| crystal | space group | system | experiment | theory | remark | result |
|---|---|---|---|---|---|---|
| Sc$_{2}$CuIn$_{8}$ | #123 | - | - | r2SCAN | - | field gradient Vzz (Sc) -0.23 ×10²¹ V/m²; field gradient's asymmetry (Sc) 0.00; quadrupole coupling size (Sc) 1.22 MHz; highest NQR line (Sc) 0.262 MHz; field gradient Vzz (Cu) 0.87 ×10²¹ V/m²; field gradient's asymmetry (Cu) 0.00 |
| HfRhPt | P63/mmc | - | - | r2SCAN | - | resistivity at 300 K 44.8 μΩ cm |
| lithium thioindate (LiInS$_{2}$) | #156 | - | LiInS2 (orthorhombic, Pna21): band gap = 3.57 eV (direct) | PBEsol | - | calculated smallest direct gap 2.409 eV |
| crystalline VW on an amorphous HfSiO$_{4}$ substrate, with 7 interfacial O atoms per nm² | - | - | - | r2SCAN | a learned potential made the glass; this method failed its lab check | effective work function 4.928 eV |
| AgMg$_{2}$GaS$_{4}$ | #121 | Zn on the Ga site, in the growth that favours it most | - | r2SCAN with HSE06 band edges | further charges may be stable | formation energy with Fermi level in mid gap 0.33 eV |
| CsMnGaF$_{6}$ | #74 | - | - | r2SCAN+U | - | calculated band gap 3.56 eV |
| BeCdO$_{2}$ | #122 | at 3 GPa | - | r2SCAN | - | lowest optical phonon at the zone centre (negative if imaginary) 124.5 cm⁻¹; mean electronic relative permittivity 4.233; long-wavelength refractive index (mean over directions) 2.058; birefringence (extraordinary less ordinary index) -0.016 |
| Sr3CaSb2O9 | P21/c | - | - | r2SCAN | - | mean Bader charge (Sr) 1.63 e; mean Bader charge (Ca) 1.57 e; mean Bader charge (Sb) 3.01 e; mean Bader charge (O) -1.39 e |
| YInS$_{2}$ | #160 | - | - | r2SCAN+rVV10 and r2SCAN | signs depend on the cell's orientation | piezoelectric strain coefficient (d15) 33.6 pC/N; piezoelectric strain coefficient (d22) -8.6 pC/N; piezoelectric strain coefficient (d31) 7.9 pC/N; piezoelectric strain coefficient (d33) 13.1 pC/N |
| Ti$_{2}$IrPt | #123 | - | - | r2SCAN | - | reflectance (450 nm) 54 %; reflectance (550 nm) 52 %; reflectance (633 nm) 55 %; reflectance (650 nm) 55 % |
| GeV$_{2}$F$_{12}$ | #4 | - | - | r2SCAN+U+rVV10 | the magnetic order is undecided | net moment 0.13 μB per atom |
| ZnIn2GeN4 | I-42m | - | - | r2SCAN | - | energy of the cheapest swap of two unlike atoms 0.20 eV |
| LaMnIn$_{5}$ | #123 | neutral La antisite on the Mn site, 28-atom cell | - | PBEsol+DMFT | - | largest lasting moment of a d shell in the paramagnet 3.286 μB; largest instantaneous moment of a d shell 3.477 μB |
| C$_{19}$H$_{14}$ClCuN$_{3}$O | #2 | - | - | r2SCAN+rVV10 | - | electrons per atom (filled shells, N 2p) 3.4; band centre from the valence band top (filled shells, N 2p) -5.20 eV; electrons per atom (filled shells, H 1s) 0.7; band centre from the valence band top (filled shells, H 1s) -6.13 eV; electrons per atom (filled shells, Cu 3d) 9.3; band centre from the valence band top (filled shells, Cu 3d) -2.41 eV |
| SnAg2BeTe4 | I-42m | - | - | PBEsol | - | energy of formation -0.11 eV per atom |
| Ba$_{3}$SrNb$_{2}$O$_{9}$ | #164 | - | - | r2SCAN | doubtful: the result may have an error that comes from the set-up or the analysis | mean electron mass 0.93 electron masses |
| vanadium disulfide (VS$_{2}$) | #146 | - | - | r2SCAN+rVV10 | - | barrier to sliding 0.24 meV/Å²; barrier to sliding, at the harder gap if there are two 0.28 meV/Å² |
| half-Heusler LiAlGe | - | at 300 K | - | r2SCAN | - | frequency below which heat is carried in 100 nm grains (50%) 108 cm-1; frequency below which heat is carried in 100 nm grains (90%) 258 cm-1 |
| Sr3Sn2As4 | P21/c | - | - | r2SCAN+rVV10 | - | gap slope with pressure -38.0 meV/GPa; calculated gap slope with log volume 1.68 eV; calculated least direct gap slope with log volume 1.76 eV; hydrostatic bulk modulus 44.4 GPa |
| MgAg$_{2}$SnS$_{4}$ | #121 | - | - | PET-OMAD-S (machine-learned potential) | - | lowest optical phonon at the zone centre (negative if imaginary) 46.95 cm⁻¹ |
| CaAl2O4 | P63 | - | - | r2SCAN | - | mean phonon frequency (Ca) 201 cm-1; mean phonon frequency (Al) 487 cm-1; mean phonon frequency (O) 477 cm-1 |
| Li$_{3}$HoEr$_{2}$Se$_{6}$ | #12 | - | - | r2SCAN | - | energy of formation -1.96 eV per atom |
| ZnTeSe$_{4}$ | #13 | - | - | AM05 | - | volume 28.4 Å³ per atom |
| La$_{2}$PdAu$_{3}$ | #25 | - | - | r2SCAN | - | plasma frequency 4.32 eV; rms Fermi velocity 5.21 ×10⁵ m/s; resistivity times mean free path 14.7 ×10⁻¹⁶ Ω m²; lowest plasma frequency 3.76 eV; highest plasma frequency 4.77 eV; resistivity times mean free path along best axis 12.4 ×10⁻¹⁶ Ω m² |
| Y$_{2}$Ni$_{3}$RhGa$_{4}$ | #115 | - | - | r2SCAN | - | nearest neighbours (Ni–Ga) 2.33 Å; nearest neighbours (Rh–Ga) 2.43 Å; nearest neighbours (Y–Ni) 3.10 Å |
| Gd2Al3 | Fdd2 | (331) surface | - | RPBE | - | adsorption energy of H by RPBE -0.79 eV; adsorption energy of OH by RPBE -2.18 eV; adsorption energy of H less that of OH by RPBE 1.39 eV |
| Sc6CoNi3Zn2 | I4mm | +0.8% biaxial strain in the (001) plane | - | r2SCAN | - | volume 16.5 Å³ per atom |
| tetragonal LaVO4 | I41/amd | - | - | r2SCAN | - | band gap's slope at 300 K (by vibrations at a fixed lattice) -0.58 meV/K; band gap's zero point shift (by vibrations at a fixed lattice) -434 meV; band gap's shift at 300 K (by vibrations at a fixed lattice) -533 meV |
| Sr3CaMg4 | P4/mmm | - | - | r2SCAN | - | reflectance (450 nm) 59 %; reflectance (550 nm) 61 %; reflectance (633 nm) 55 %; reflectance (650 nm) 54 % |
| (110) ordered Mg$_{0.75}$Hg$_{0.25}$Se surface | #31 | outermost layer MgSe, subsurface MgSe and MgSe, from the bulk band edges | - | r2SCAN+rVV10 | - | surface electron affinity 4.09 eV |
| LaGaSe$_{2}$ | #6 | - | - | r2SCAN | - | density 6.09 g/cm³; energy above competing phases 41 meV/atom; cohesive energy 4.56 eV/atom |
| CrRh$_{2}$ | #139 | - | - | r2SCAN | - | field gradient Vzz (Cr) -1.87 ×10²¹ V/m²; field gradient's asymmetry (Cr) 0.08; quadrupole coupling size (Cr) 6.77 MHz; highest NQR line (Cr) 3.39 MHz; field gradient Vzz (Rh) 1.15 ×10²¹ V/m²; field gradient's asymmetry (Rh) 0.67 |